Computed values

According to MS0, monoclinic ordered MgSi0.5Ge0.5O3 (space group C2/m) has a cell volume per atom of 9 Å^3/atom.
At the DFT-HSE06 level, the (010) face of orthorhombic TeO3 (tellurium trioxide) (space group Pnna) (outermost layer a half-occupied layer of O, subsurface O and Te, from the bulk band edges) shows a surface IP of 10.6 eV.
According to PET-OMat-S (machine-learned potential), Ga4AsP2Sb (space group I-4) has an E_form of -0.3 eV/atom.
According to HSE12s, the (11-20) face of trigonal CoFe5 (space group P-3m1) (film 7.9 angstroms in thickness) has a calculated band gap of 0.0 eV.
According to r2SCAN with HSE06 band edges, F on O's site in TaVO5 (space group P21/c) (site 4e at 0.01 0.52 0.26) (remark: further charges may be stable) has a charge-state transition level (+/0) referenced to the VBM of 3.16 eV and a charge-state transition level (+/0) under the CBM of 0.45 eV.
At the HSE06+SOC level, monoclinic HgAg4Ge2S7 (space group Cc) shows a S (undoped, 900 K) of -808 μV/K.
According to r2SCAN with HSE06 band edges, N_Se in trigonal ordered ZnSe0.5S0.5 (space group P3m1) has a charge-state transition level (0/−) referenced to the VBM of 0.13 eV and a charge-state transition level (0/−) under the CBM of 2.53 eV.
According to r2SCAN+rVV10, monoclinic Si3PH9 (space group P2_1/c) has an E_form of 0.0 eV/atom.
According to HSE06+SOC, electrons in zinc blende Ge0.5Si0.5 has a (S²σ/τ)_max at room temperature of 17 ×10¹⁰ W/(m K² s), a (S²σ/τ)_max at T = 600 K of 44 ×10¹⁰ W/(m K² s) and a (S²σ/τ)_max at T = 900 K of 99 ×10¹⁰ W/(m K² s).
According to PBEsol+SOC, the (10-11) face of trigonal Cd2EuSb2 (space group P-3m1) (film 10.7 angstroms in thickness) has a net spin moment of 1.4 Bohr magnetons per atom.
At the DFT-r2SCAN level, monoclinic TiHf5C5 (space group C2/m) shows a CIELAB lightness L* of 75, an a* of 3, a yellowness (b*) of 5 and a CIELAB chroma C* of 6.
At the r2SCAN+U level, monoclinic UNa3I2Cl6 (space group C2/m) shows a valence-band hole effective mass at an angle of 13° to the reciprocal axis a* of 11 m₀, a hole effective mass along the b axis of 20 m₀ and a hole effective mass at 13° from the c axis of 40 m₀.